{"formula": "SrAl2Si2O8", "sg": "C2/c", "xc": "r2SCAN + SOC", "SOC-induced valence-band spin splitting [meV]": 0.00, "coefficient α of the SOC-induced valence-band spin splitting [eV Å]": 0.00, "conduction-band spin splitting [meV]": 0.00, "CB spin-splitting coefficient α [eV Å]": 0.00}
{"formula": "PdCu4Au5", "sg": "P4/mmm", "xc": "r²SCAN", "elastic stiffness C11 [GPa]": 177, "elastic stiffness C12 [GPa]": 146, "elastic stiffness C13 [GPa]": 156, "elastic stiffness C33 [GPa]": 167, "elastic stiffness C44 [GPa]": 73.8, "elastic stiffness C66 [GPa]": 50.3}
{"formula": "SrPO3F", "sg": "P21/c", "xc": "r2SCAN shifted to the HSE06 gap", "589 nm refractive index for polarization 57° off the c-axis": 1.57, "refractive index n along [010] at λ = 589 nm": 1.60, "n (λ = 589 nm, E at 18° to a)": 1.61}
{"formula": "NaBiWO4(SeO4)", "sg": "I-4", "xc": "r2SCAN shifted to the HSE06 gap", "long-wavelength refractive index": 2.04, "electronic dielectric constant": 4.16, "index of refraction n for 589 nm light": 2.09, "Δn (long-wavelength limit)": 0.009, "birefringence at 589 nm": 0.011, "Abbe number V_d": 29}
{"formula": "LaAg2Al", "sg": "P63/mmc", "xc": "r²SCAN", "La 5d orbital occupancy per atom": 2.2, "centre of gravity of the occupied La 5d states with respect to the Fermi energy [eV]": -2.06, "La 4f orbital occupancy per atom": 0.1, "centre of gravity of the occupied La 4f states with respect to the Fermi energy [eV]": -1.88, "Ag 4d orbital occupancy per atom": 9.7, "centre of gravity of the occupied Ag 4d states with respect to the Fermi energy [eV]": -5.37}
{"formula": "kieserite (MgSO4·H2O)", "case": "N at the O position, 8f site at (0.2, 0.48, 0.85)", "xc": "r2SCAN with HSE06 band edges", "remark": "further charges may be stable", "FWHM at 300 K of the luminescence from electron capture by a centre of charge 0 [eV]": 1.18}
{"formula": "RbTlS", "sg": "P3m1", "xc": "r2SCAN+rVV10", "sulfur electric field gradient (V_zz) [×10²¹ V/m²]": -2.30, "η of the EFG at S": 0.00, "modulus of the sulfur nuclear quadrupole coupling e²Qq/h [MHz]": 3.85, "highest S NQR frequency [MHz]": 1.93}
{"formula": "GaAl3Sb4", "sg": "P-43m", "case": "temperature: 300", "xc": "r2SCAN+rVV10", "lattice thermal conductivity along the most conductive direction at 300 K (BTE, r2SCAN) [W m-1 K-1]": 41.28, "mean κ_lat at 300 K with no phonon–isotope scattering (r2SCAN phonon BTE) [W m-1 K-1]": 42.19, "4-phonon to total scattering rate ratio for heat-carrying modes (phonon BTE, r2SCAN, 300 K) [%]": 16.7, "cutoff MFP giving half of the total lattice thermal conductivity at 300 K by the BTE with the r2SCAN meta-GGA [nm]": 746.5, "lattice thermal conductivity along the a axis at 300 K from the Boltzmann transport equation with r2SCAN [W m-1 K-1]": 41.28, "κ_ph(300 K) parallel to b from the Peierls–Boltzmann equation at the r²SCAN level [W m-1 K-1]": 41.28}
{"formula": "tetragonal As2O5", "case": "Mo at the As position, 4a position with (x, y, z) = (0.1, 0.1, 0)", "xc": "HSE", "trap level E_t − E_v (+/0) [eV]": 2.40, "trap depth E_c − E_t (+/0) [eV]": 1.29, "trap level E_t − E_v (0/-) [eV]": 3.61, "trap depth E_c − E_t (0/-) [eV]": 0.08}
{"formula": "Ba2Pt4AgSb3", "sg": "P-4m2", "xc": "r²SCAN", "Ba 5p orbital occupancy per atom": 6.0, "centre of gravity of the occupied Ba 5p states with respect to the Fermi energy [eV]": -13.39, "Pt 5d orbital occupancy per atom": 9.2, "centre of gravity of the occupied Pt 5d states with respect to the Fermi energy [eV]": -3.14, "Ag 4d orbital occupancy per atom": 9.9, "centre of gravity of the occupied Ag 4d states with respect to the Fermi energy [eV]": -4.56}
{"formula": "Na as an interstitial at the interface of Si on Si0.75Ge0.25(001)", "case": "1.66×10¹⁴ per cm²", "xc": "HSE", "remark": "the alloy is an ordered stand-in", "E_rel of an interstitial in the Si0.75Ge0.25 interior vs. the main interface site [eV]": -0.01, "energy at an interstitial site in the interface with respect to the main interfacial site [eV]": 0.00, "relative energy of an interstitial in bulk silicon (main interface site as zero) [eV]": 0.15}
{"formula": "a-IGO (In:Ga = 54:46)", "xc": "r²SCAN", "remark": "a learned potential made the glass", "low-frequency dielectric constant": 14.407}
{"formula": "Mn4Sb2O9", "sg": "Pbcn", "xc": "r2SCAN+U", "compression modulus [GPa]": 135}
{"formula": "Sr2Zn2O2TeS", "sg": "P3m1", "xc": "r²SCAN", "remark": "signs depend on the cell's orientation", "piezoelectric stress coefficient e15 [C/m2]": -0.40, "piezoelectric stress coefficient e22 [C/m2]": 0.16, "piezoelectric stress coefficient e31 [C/m2]": -0.35, "piezoelectric stress coefficient e33 [C/m2]": 0.19}
{"formula": "amorphous Ta2O5", "case": "F on O's site, mean over sites", "xc": "HSE", "remark": "this method failed its lab check; a learned potential made the glass; the carrier often lies away from the defect", "trap level E_t − E_v (0/-) [eV]": 4.51, "trap depth E_c − E_t (0/-) [eV]": 0.37, "trap level E_t − E_v (+/-) [eV]": 4.55, "trap depth E_c − E_t (+/-) [eV]": 0.33}
{"formula": "Mg2Cd3Se5", "sg": "I-4m2", "case": "As at the Se position (site 1 of 3), 1/25 substitution", "xc": "r²SCAN", "energy of substitution [eV]": 2.46}
{"formula": "MgGeN2", "sg": "I-42d", "case": "Mg antisite on the Ge site, chemical potentials set by the host's decomposition products", "xc": "r2SCAN with HSE06 band edges", "remark": "further charges may be stable", "defect formation energy of the -1 charge state for E_F at the valence band edge [eV]": 5.08, "defect formation energy of the -2 charge state for E_F at the valence band edge [eV]": 6.91}
{"formula": "Mg2PbS3", "sg": "P-3m1", "xc": "GGA-PBEsol", "electron effective mass [mₑ]": 0.37}
{"formula": "sulvanite-type Cu3TaSe4", "sg": "P-43m", "xc": "HSEsol", "net magnetization [μB/atom]": 0.00}
{"formula": "Na2PbCdCl6", "sg": "R3", "xc": "G0W0+BSE", "binding energy of the lowest Q = 0 exciton [eV]": 0.789, "optical gap (lowest bright exciton) [eV]": 5.361, "n at 589 nm including e–h interaction": 1.909}
{"formula": "Sr2CrO3Br", "sg": "P4/nmm", "case": "calculated at 600 K", "xc": "r2SCAN+U+rVV10", "third-order anharmonic force in classically sampled thermal configurations as a percent of the harmonic force": 22, "percentage contribution of four-phonon processes to the scattering of heat-carrying phonons": 13, "percentage contribution of tunneling to thermal conductivity": 14}
{"formula": "C18H18O2S2", "sg": "P21/c", "xc": "r2SCAN + SOC", "SOC-induced valence-band spin splitting [meV]": 0.00, "coefficient α of the SOC-induced valence-band spin splitting [eV Å]": 0.00, "conduction-band spin splitting [meV]": 0.00, "CB spin-splitting coefficient α [eV Å]": 0.00}
{"formula": "RhC6N6H3", "sg": "P-31m", "case": "(0001)-plane biaxial strain: -1.2%", "xc": "HSE", "remark": "doubtful", "electron effective mass [mₑ]": 2.10}
{"formula": "Pd9Pt2Bi", "sg": "P4/mmm", "xc": "r²SCAN", "nearest-neighbour bond length d(Pd–Pt) [angstrom]": 2.73, "nearest-neighbour spacing d(Pd–Pd) [angstrom]": 2.76, "nearest-neighbour bond length d(Pd–Bi) [angstrom]": 2.83}